DFT results

At the PBE level, tetragonal TaSbO₅ in I4mm, No. 107 shows a unit cell volume of 265.1 Å³ and a number of formula units Z of 2.
According to r2SCAN+U, orthorhombic TiLiO₂ in Fddd, No. 70 has a unit cell volume of 291.8 Å³, a number of formula units Z of 8 and a volume per atom of 9.120 Å³.
According to PBE, cubic YCa₃H₉ in Pm-3m, No. 221 has a unit cell volume of 154.6 Å³ and a number of atoms in the cell of 13.
At the SevenNet-0 (machine-learned potential) level, tetragonal Ti₂PbSrO₆ in P4/mmm, No. 123 shows a unit cell volume of 123.9 Å³, a number of atoms in the cell of 10 and a volume per atom of 12.39 Å³.
At the r2SCAN level, orthorhombic ZnCuV₂ in Ama2, No. 40 shows a unit cell volume of 208.9 Å³ and a number of atoms in the cell of 16.
According to OFR2, orthorhombic AgCuBa₂Ge₆ in Amm2, No. 38 has a unit cell volume of 429.8 Å³ and a number of atoms in the cell of 20.
At the HSE06 level, tetragonal BeLiP in P4/nmm, No. 129 shows a unit cell volume of 77.34 Å³ and a number of atoms in the cell of 6.
According to r2SCAN, tetragonal Ga₂Ni₂Sr in I4/mmm, No. 139 has a unit cell volume (10 atoms) of 181.8 Å³ and a volume per atom of 18.18 Å³.
According to PBEsol, cubic platinum (Pt) in Fm-3m, No. 225 has a unit cell volume (4 atoms) of 60.05 Å³ and a volume per atom of 15.01 Å³.
According to PW91, SnSi2 in P6/mmm has a unit cell volume of 61.94 Å³ and a number of formula units Z of 1.
At the r2SCAN level, monoclinic Zr₃Sc₃N₄ in C2/m, No. 12 shows a unit cell volume (Z = 2) of 287.0 Å³ and a volume per atom of 14.35 Å³.
At the PBE level, Pr2YFe13C2 in P6/mmm shows a unit cell volume (Z = 1) of 245.2 Å³.